Computed values

Crystal; Symmetry; Theory; Result; experiment
Mn2Rh3Ge; P-3m1; r2SCAN; "energy above the hull (EAH) 0.0 meV per atom; cohesive energy of the solid 5.02 eV/atom; DOS at the Fermi level 0.25 per eV per atom; bare electronic specific heat coefficient γ 3.48 mJ/(mol K²); ρ 9.86 g/cm³"; -
In8IrO8; Fm-3m; r2SCAN; "energy above the hull (EAH) 47 meV per atom; cohesive energy of the solid 4.35 eV/atom; DOS at the Fermi level 0.45 per eV per atom; bare electronic specific heat coefficient γ 18.2 mJ/(mol K²); ρ 7.62 g/cm³; formation enthalpy with spin-orbit coupling -1.460 eV/atom"; -
Ti2InN; R3m; r2SCAN; "energy above the hull (EAH) 25 meV per atom; cohesive energy of the solid 5.32 eV/atom; DOS at the Fermi level 0.55 per eV per atom; bare electronic specific heat coefficient γ 5.16 mJ/(mol K²); ρ 6.51 g/cm³"; Ti2InN (P63/mmc): density 6.54 g/cm³ (theoretical density from lattice parameters)
Mn2Pd9As; P4/mmm; r2SCAN; "energy above the hull (EAH) 77 meV per atom; cohesive energy of the solid 4.16 eV/atom; DOS at the Fermi level 0.68 per eV per atom; bare electronic specific heat coefficient γ 19.2 mJ/(mol K²); ρ 10.6 g/cm³"; -